DFT results

MgZn2-type CaCd2 by DFT (r2SCAN) → mean Bader charge (Ca) 1.33 e, mean Bader charge (Cd) -0.66 e
BIr3Mg3Zn2 (space group P-62m, no. 189) by DFT (r2SCAN) → mean Bader charge (Mg) 1.62 e, mean Bader charge (Ir) -1.36 e, mean Bader charge (Zn) -0.43 e, mean Bader charge (B) 0.05 e
Al3CuNd (space group I4mm, no. 107) by DFT (r2SCAN) → mean Bader charge (Nd) 1.38 e, mean Bader charge (Cu) -2.39 e, mean Bader charge (Al) 0.34 e
Mg30MnNiO32 (space group P4/mmm, no. 123) by r²SCAN+U → mean Bader charge (Mg) 1.74 e, mean Bader charge (Ni) 1.25 e, mean Bader charge (Mn) 1.46 e, mean Bader charge (O) -1.72 e
AuK2Se4V (space group Fddd, no. 70) by r²SCAN+rVV10 → mean Bader charge (K) 0.82 e, mean Bader charge (Au) -0.09 e, mean Bader charge (V) 1.41 e, mean Bader charge (Se) -0.74 e
MnInHfS3 (space group Cmcm) by DFT (r2SCAN) → mean Bader charge (Mn) 0.99 e, mean Bader charge (In) 0.56 e, mean Bader charge (Hf) 2.12 e, mean Bader charge (S) -1.22 e
AlAs4Ga2Zn (space group I-42m, no. 121) by DFT (r2SCAN) → mean Bader charge (Zn) 0.55 e, mean Bader charge (Ga) 0.74 e, mean Bader charge (Al) 2.03 e, mean Bader charge (As) -1.02 e
NaS2Sm (space group R-3m, no. 166) by DFT (r2SCAN) → mean Bader charge (Na) 0.87 e, mean Bader charge (Sm) 1.95 e, mean Bader charge (S) -1.41 e
Ce2NaSe6Tl3 (space group C2/m, no. 12) by r²SCAN+rVV10 → mean Bader charge (Na) 0.86 e, mean Bader charge (Tl) 0.56 e, mean Bader charge (Ce) 1.83 e, mean Bader charge (Se) -1.03 e
Au12Sr (space group I4/mmm, no. 139) by DFT (r2SCAN) → mean Bader charge (Sr) 1.53 e, mean Bader charge (Au) -0.13 e
wolframite-type MnO4Re (space group P2/c, no. 13) by r²SCAN+U → mean Bader charge (Mn) 1.65 e, mean Bader charge (Re) 2.79 e, mean Bader charge (O) -1.11 e
Bi4PbTe7 (space group P-3m1, no. 164) by r²SCAN+rVV10 → mean Bader charge (Pb) 0.74 e, mean Bader charge (Bi) 0.78 e, mean Bader charge (Te) -0.55 e
CrMoO6Ti (space group P42nm, no. 102) by r²SCAN+U → mean Bader charge (Cr) 1.94 e, mean Bader charge (Ti) 2.42 e, mean Bader charge (Mo) 2.69 e, mean Bader charge (O) -1.17 e
Al8Ga3 (space group C2/m, no. 12) by DFT (r2SCAN) → mean Bader charge (Ga) -0.69 e, mean Bader charge (Al) 0.26 e
C11H11ClN2O6S (space group P-1, no. 2) by r²SCAN+rVV10 → mean Bader charge (C) 0.12 e, mean Bader charge (H) 0.18 e, mean Bader charge (O) -1.16 e, mean Bader charge (N) -1.41 e, mean Bader charge (S) 3.14 e, mean Bader charge (Cl) 3.28 e
La3Ni6PtRh2 (space group R-3m, no. 166) by DFT (r2SCAN) → mean Bader charge (La) 1.35 e, mean Bader charge (Ni) -0.30 e, mean Bader charge (Rh) -0.53 e, mean Bader charge (Pt) -1.21 e
EuGeLi2S3Se (space group Cm, no. 8) by DFT (r2SCAN) → mean Bader charge (Li) 0.89 e, mean Bader charge (Eu) 1.53 e, mean Bader charge (Ge) 1.35 e, mean Bader charge (Se) -1.09 e, mean Bader charge (S) -1.19 e
La4Rh3Zn (space group Pmm2, no. 25) by DFT (r2SCAN) → mean Bader charge (La) 1.26 e, mean Bader charge (Rh) -1.43 e, mean Bader charge (Zn) -0.75 e
Ga2Ir2NiZnZr3 (space group Amm2, no. 38) by DFT (r2SCAN) → mean Bader charge (Zr) 1.68 e, mean Bader charge (Ni) -0.89 e, mean Bader charge (Ir) -1.93 e, mean Bader charge (Zn) -0.14 e, mean Bader charge (Ga) -0.08 e
C26H38N6S2 (space group P-1, no. 2) by r²SCAN+rVV10 → mean Bader charge (C) 0.18 e, mean Bader charge (H) 0.08 e, mean Bader charge (N) -1.23 e, mean Bader charge (S) -0.17 e
BaHfO6SnSr (space group F-43m, no. 216) by DFT (r2SCAN) → mean Bader charge (Ba) 1.58 e, mean Bader charge (Sr) 1.65 e, mean Bader charge (Hf) 2.68 e, mean Bader charge (Sn) 2.59 e, mean Bader charge (O) -1.42 e
Am (space group P63/mmc) by DFT (r2SCAN) → mean Bader charge (Am) 0.00 e
Ge3La2LiPt4 (space group P-4m2, no. 115) by DFT (r2SCAN) → mean Bader charge (Li) 0.85 e, mean Bader charge (La) 1.66 e, mean Bader charge (Pt) -1.18 e, mean Bader charge (Ge) 0.19 e
ClCuK4O15V5 (space group P4, no. 75) by r²SCAN+U → mean Bader charge (K) 0.89 e, mean Bader charge (Cu) 1.32 e, mean Bader charge (V) 2.28 e, mean Bader charge (O) -1.03 e, mean Bader charge (Cl) -0.76 e